DFT results

* Sr4FeNbO8 (Cmmm): r²SCAN+U ratio of bulk modulus to shear modulus 1.86, longitudinal wave velocity 6.55 km/s, speed of sound (transverse waves) 3.66 km/s, mean sound velocity vm 4.08 km/s, characteristic Debye temperature Θ 502 K, κph,min 1.3 W m⁻¹ K⁻¹
* orthorhombic Ru5RhGa6 (Immm, #71): r2SCAN (remark: metallic, and in good metals electrons carry most of the heat) ratio of bulk modulus to shear modulus 2.22, longitudinal wave velocity 5.83 km/s, speed of sound (transverse waves) 3.09 km/s, mean sound velocity vm 3.45 km/s, characteristic Debye temperature Θ 432 K, κph,min 1.2 W m⁻¹ K⁻¹
* Au2SnAs (R-3m): r2SCAN (remark: metallic, and in good metals electrons carry most of the heat) ratio of bulk modulus to shear modulus 4.67, longitudinal wave velocity 3.26 km/s, speed of sound (transverse waves) 1.33 km/s, mean sound velocity vm 1.51 km/s, characteristic Debye temperature Θ 162 K, κph,min 0.43 W m⁻¹ K⁻¹
* triclinic ordered SnSe0.5S1.5 (P-1, #2): r²SCAN+rVV10 ratio of bulk modulus to shear modulus 1.61, longitudinal wave velocity 3.61 km/s, speed of sound (transverse waves) 2.10 km/s, mean sound velocity vm 2.33 km/s, characteristic Debye temperature Θ 240 K, κph,min 0.52 W m⁻¹ K⁻¹
* V2O3 (C2/c): r²SCAN+U ratio of bulk modulus to shear modulus 2.22, longitudinal wave velocity 8.40 km/s, speed of sound (transverse waves) 4.46 km/s, mean sound velocity vm 4.98 km/s, characteristic Debye temperature Θ 685 K, κph,min 2.1 W m⁻¹ K⁻¹ [observed: V2O3 (phase not stated): Debye temperature = 585 K (0.4 to 30 K, calorimetric, low-temperature phase range); V2O3 (α-Al2O3 type (trigonal), R-3c): longitudinal speed of sound = 7.517 km/s (single crystal, 273 K, Hill average, ultrasonic pulse), transverse speed of sound = 4.058 km/s (single crystal, 273 K, Hill average, ultrasonic pulse)]
* monoclinic NiPtS4 (P2/m, #10): r²SCAN+rVV10 ratio of bulk modulus to shear modulus 1.91, longitudinal wave velocity 3.78 km/s, speed of sound (transverse waves) 2.10 km/s, mean sound velocity vm 2.34 km/s, characteristic Debye temperature Θ 263 K, κph,min 0.63 W m⁻¹ K⁻¹
* orthorhombic V5Ru6Pt (Immm, #71): r2SCAN (remark: metallic, and in good metals electrons carry most of the heat) ratio of bulk modulus to shear modulus 2.80, longitudinal wave velocity 6.14 km/s, speed of sound (transverse waves) 3.02 km/s, mean sound velocity vm 3.39 km/s, characteristic Debye temperature Θ 423 K, κph,min 1.2 W m⁻¹ K⁻¹
* monoclinic La3AsTe2 (C2/m, #12): r²SCAN+rVV10 (remark: metallic, and in good metals electrons carry most of the heat) ratio of bulk modulus to shear modulus 1.88, longitudinal wave velocity 4.10 km/s, speed of sound (transverse waves) 2.29 km/s, mean sound velocity vm 2.55 km/s, characteristic Debye temperature Θ 238 K, κph,min 0.48 W m⁻¹ K⁻¹
* Pd3AgB (Amm2): r2SCAN (remark: metallic, and in good metals electrons carry most of the heat) ratio of bulk modulus to shear modulus 5.25, longitudinal wave velocity 4.31 km/s, speed of sound (transverse waves) 1.68 km/s, mean sound velocity vm 1.90 km/s, characteristic Debye temperature Θ 234 K, κph,min 0.73 W m⁻¹ K⁻¹
* cubic Mg3Ni20B6 (Fm-3m, #225): r2SCAN (remark: metallic, and in good metals electrons carry most of the heat) ratio of bulk modulus to shear modulus 2.23, longitudinal wave velocity 6.71 km/s, speed of sound (transverse waves) 3.56 km/s, mean sound velocity vm 3.97 km/s, characteristic Debye temperature Θ 551 K, κph,min 1.7 W m⁻¹ K⁻¹
* monoclinic Sc6SiTe3Se2 (C2/m, #12): r2SCAN (remark: metallic, and in good metals electrons carry most of the heat) ratio of bulk modulus to shear modulus 1.58, longitudinal wave velocity 5.17 km/s, speed of sound (transverse waves) 3.03 km/s, mean sound velocity vm 3.36 km/s, characteristic Debye temperature Θ 352 K, κph,min 0.77 W m⁻¹ K⁻¹
* tetragonal Sc2CuAl9 (P4/mmm, #123): r2SCAN (remark: metallic, and in good metals electrons carry most of the heat) ratio of bulk modulus to shear modulus 1.60, longitudinal wave velocity 7.21 km/s, speed of sound (transverse waves) 4.21 km/s, mean sound velocity vm 4.67 km/s, characteristic Debye temperature Θ 548 K, κph,min 1.4 W m⁻¹ K⁻¹
* orthorhombic SrRhIr (Imma, #74): r2SCAN (remark: metallic, and in good metals electrons carry most of the heat) ratio of bulk modulus to shear modulus 2.69, longitudinal wave velocity 4.33 km/s, speed of sound (transverse waves) 2.16 km/s, mean sound velocity vm 2.42 km/s, characteristic Debye temperature Θ 270 K, κph,min 0.68 W m⁻¹ K⁻¹
* rhombohedral Ba2PdPtGa6 (R-3m, #166): r2SCAN (remark: metallic, and in good metals electrons carry most of the heat) ratio of bulk modulus to shear modulus 1.87, longitudinal wave velocity 4.14 km/s, speed of sound (transverse waves) 2.32 km/s, mean sound velocity vm 2.58 km/s, characteristic Debye temperature Θ 272 K, κph,min 0.61 W m⁻¹ K⁻¹
* vacancy-ordered double perovskite Cs2TeBr6 (Fm-3m): r²SCAN+rVV10 ratio of bulk modulus to shear modulus 1.79, longitudinal wave velocity 2.44 km/s, speed of sound (transverse waves) 1.38 km/s, mean sound velocity vm 1.54 km/s, characteristic Debye temperature Θ 139 K, κph,min 0.27 W m⁻¹ K⁻¹
* monoclinic KGdSiS4 (P2_1, #4): r²SCAN+rVV10 ratio of bulk modulus to shear modulus 1.66, longitudinal wave velocity 3.94 km/s, speed of sound (transverse waves) 2.28 km/s, mean sound velocity vm 2.53 km/s, characteristic Debye temperature Θ 259 K, κph,min 0.56 W m⁻¹ K⁻¹
* cubic Au3ZrTe4 (P-43m, #215): r²SCAN+rVV10 (remark: metallic, and in good metals electrons carry most of the heat) ratio of bulk modulus to shear modulus 1.99, longitudinal wave velocity 2.54 km/s, speed of sound (transverse waves) 1.39 km/s, mean sound velocity vm 1.55 km/s, characteristic Debye temperature Θ 150 K, κph,min 0.31 W m⁻¹ K⁻¹
* triclinic KEuMo2O8 (P-1, #2): r2SCAN ratio of bulk modulus to shear modulus 1.86, longitudinal wave velocity 4.28 km/s, speed of sound (transverse waves) 2.39 km/s, mean sound velocity vm 2.66 km/s, characteristic Debye temperature Θ 325 K, κph,min 0.85 W m⁻¹ K⁻¹
* hexagonal Ba2Mg6Ag3 (P-62m, #189): r2SCAN (remark: metallic, and in good metals electrons carry most of the heat) ratio of bulk modulus to shear modulus 2.64, longitudinal wave velocity 3.42 km/s, speed of sound (transverse waves) 1.72 km/s, mean sound velocity vm 1.92 km/s, characteristic Debye temperature Θ 189 K, κph,min 0.41 W m⁻¹ K⁻¹
* cubic Mn2Ir6B (Fm-3m, #225): r2SCAN (remark: metallic, and in good metals electrons carry most of the heat) ratio of bulk modulus to shear modulus 2.14, longitudinal wave velocity 5.04 km/s, speed of sound (transverse waves) 2.70 km/s, mean sound velocity vm 3.02 km/s, characteristic Debye temperature Θ 376 K, κph,min 1.0 W m⁻¹ K⁻¹
* triclinic C8H9NO5S (P-1, #2): r²SCAN+rVV10 ratio of bulk modulus to shear modulus 2.40, longitudinal wave velocity 3.73 km/s, speed of sound (transverse waves) 1.93 km/s, mean sound velocity vm 2.16 km/s, characteristic Debye temperature Θ 305 K, κph,min 0.95 W m⁻¹ K⁻¹
* tetragonal HfPt9In2 (P4/mmm, #123): r2SCAN (remark: metallic, and in good metals electrons carry most of the heat) ratio of bulk modulus to shear modulus 2.79, longitudinal wave velocity 4.25 km/s, speed of sound (transverse waves) 2.09 km/s, mean sound velocity vm 2.35 km/s, characteristic Debye temperature Θ 277 K, κph,min 0.73 W m⁻¹ K⁻¹
* monoclinic Ba2Hf3S8 (C2/m, #12): r²SCAN+rVV10 ratio of bulk modulus to shear modulus 3.45, longitudinal wave velocity 3.88 km/s, speed of sound (transverse waves) 1.78 km/s, mean sound velocity vm 2.00 km/s, characteristic Debye temperature Θ 199 K, κph,min 0.46 W m⁻¹ K⁻¹
* HfSe (P-6m2): r2SCAN (remark: metallic, and in good metals electrons carry most of the heat) ratio of bulk modulus to shear modulus 1.65, longitudinal wave velocity 4.72 km/s, speed of sound (transverse waves) 2.74 km/s, mean sound velocity vm 3.04 km/s, characteristic Debye temperature Θ 337 K, κph,min 0.79 W m⁻¹ K⁻¹